DFT results

According to r2SCAN+rVV10, ThNI (P4/nmm) has an exfoliation energy (E_exf) of 17.2 meV Å⁻².
According to r2SCAN+D3, Ta3SI7 (P3m1) has an exfoliation energy (E_exf) of 20.2 meV Å⁻², a monolayer ionization potential of 5.20 eV, an areal magnetization of an isolated monolayer of 0 μB per nm², a calculated ΔE (lowest direct gap − fundamental gap, free-standing 1L) of 0.00 eV and a calculated band gap shift of the free-standing single layer relative to the bulk of 0.17 eV.
At the r2SCAN+D4 level, CuAuH2S2 (Cmme) shows an exfoliation energy (E_exf) of 22.6 meV Å⁻².
At the r2SCAN+D4 level, GeAs (P3m1) shows an exfoliation energy (E_exf) of 20.0 meV Å⁻².
According to r2SCAN+rVV10, Ti2CCl2 MXene has an exfoliation energy (E_exf) of 18.8 meV Å⁻².
According to r2SCAN+rVV10, Lu2PI2 (P-3m1) has an exfoliation energy (E_exf) of 15.7 meV Å⁻².
According to r2SCAN+rVV10, LiB (R-3m) has an exfoliation energy (E_exf) of 32.7 meV Å⁻² and a non-dispersion part of the exfoliation energy of 23.1 meV Å⁻².
According to r2SCAN+rVV10, Na2WS4 (I-42m) has an exfoliation energy (E_exf) of 17.1 meV Å⁻² and a non-dispersion part of the exfoliation energy of 8.0 meV Å⁻².
According to optB86b-vdW, ZrNbSe4 (P2/m) has an exfoliation energy (E_exf) of 27.5 meV Å⁻².
At the vdW-DF3-opt2 level, MgSO3 (R-3) shows an exfoliation energy (E_exf) of 13.5 meV Å⁻².
At the r2SCAN+rVV10 level, ZrNBr (R-3m) shows an exfoliation energy (E_exf) of 16.1 meV Å⁻².
At the optB86b-vdW level, Cd(NH3)I2 (R3m) shows an exfoliation energy (E_exf) of 38.2 meV Å⁻².
According to r2SCAN+rVV10, ordered ZrTeI0.5Br0.5 (Pmn21) has an exfoliation energy (E_exf) of 16.2 meV Å⁻².
At the r2SCAN+rVV10 level, AsTeCl (P63mc) shows an exfoliation energy (E_exf) of 24.0 meV Å⁻².
At the optB86b-vdW level, NbSeBr (P63mc) shows an exfoliation energy (E_exf) of 27.9 meV Å⁻².
According to r2SCAN+rVV10, Ta2BSe2 (P-3m1) has an exfoliation energy (E_exf) of 24.2 meV Å⁻².
At the rev-vdW-DF2 level, BeSnF4 (P2/c) shows an exfoliation energy (E_exf) of 20.8 meV Å⁻².
According to r2SCAN+rVV10, Ta2NbCl7 (I4/mmm) has an exfoliation energy (E_exf) of 11.9 meV Å⁻².
At the r2SCAN+rVV10 level, PbGd2I2 (P-3m1) shows an exfoliation energy (E_exf) of 12.5 meV Å⁻².
According to optB86b-vdW, 3R-NbS2 has an exfoliation energy (E_exf) of 27.5 meV Å⁻².
According to r2SCAN+rVV10, Mn2SCl2 (P-3m1) has an exfoliation energy (E_exf) of 14.3 meV Å⁻² and a non-dispersion part of the exfoliation energy of 1.9 meV Å⁻².
According to r2SCAN+rVV10, ReTcTe4 (P-1) has an exfoliation energy (E_exf) of 21.5 meV Å⁻².
According to rev-vdW-DF2, NbHS2 (P63/mmc) has an exfoliation energy (E_exf) of 21.7 meV Å⁻².
According to r2SCAN+rVV10, AcCl2F (P63/mmc) has an exfoliation energy (E_exf) of 12.2 meV Å⁻².